DFT-PBEsol gives Zr4Cu3 (space group I4/mmm) a unit cell volume of 247.4 Å³, a number of atoms in the cell of 14 and a volume per atom of 17.67 Å³.